Calculated properties

## BiSe2 in C2/m
GFN1-xTB (tight binding) results
conventional cell volume: 565.5 Å³
number of formula units Z: 8

## orthorhombic TiSi2O6 in C222
rVV10 results
unit cell volume: 287.9 Å³
number of formula units Z: 2

## rhombohedral Zn2In2NbN5 in R-3m
r²SCAN results
unit-cell volume (hexagonal axes, Z = 3): 361.8 Å³
volume per atom: 12.06 Å³

## tetragonal CaAl2 in I4/mmm
PET-OMat-S (machine-learned potential) results
unit cell volume: 133.1 Å³
number of atoms in the cell: 6

## SnO in F-43m
SCAN results
unit cell volume: 159.4 Å³
number of formula units Z: 4

## monoclinic MgCdSe2 in Cm
PET-OMAD-S (machine-learned potential) results
cell volume V: 434.6 Å³
number of formula units Z: 4

## rhombohedral Lu2AsSb in R-3m
r²SCAN results
unit-cell volume (hexagonal axes): 305.5 Å³
number of formula units Z: 3

## Ru2PtNi in P3m1
PBE results
unit cell volume: 54.69 Å³
number of atoms in the cell: 4

## rhombohedral LiBa3SrB3N6 in R-3m
HSE06 results
unit cell volume (hexagonal axes): 694.5 Å³
number of atoms in the cell: 42

## orthorhombic Mg6Sn5Bi in Immm
r²SCAN results
cell volume (24 atoms): 576.5 Å³

## tetragonal Cs2LiAuCl6 in I4/mmm
r2SCAN+rVV10 results
unit cell volume (20 atoms): 556.8 Å³
volume per atom: 27.84 Å³

## monoclinic Cs3Cu8Se6 in C2/m
PBEsol results
unit cell volume (34 atoms): 733.7 Å³
volume per atom: 21.58 Å³

## CuYOS in R3m
SevenNet-0 (machine-learned potential) results
cell volume (hexagonal axes, 12 atoms): 201.9 Å³

## PtF6 in R-3
r²SCAN results
conventional cell volume (hexagonal axes, Z = 3): 284.6 Å³

## CsPbI2Br perovskite in P4/mmm
MACE-MPA-0 (machine-learned potential) results
cell volume (Z = 1): 247.8 Å³

## tetragonal Cu2InO4 in I41/a
HSE06 results
volume of the unit cell: 288.6 Å³
number of formula units Z: 4